Task: estimate the TPSS result for BaMnPAs (I4/mmm).
Answer: magnetic moment per formula unit 0.00 μB

Task: estimate the r2SCAN meta-GGA result for EuReB₄ (Cmmm, orthorhombic).
Answer: magnetic moment per formula unit 6.69 μB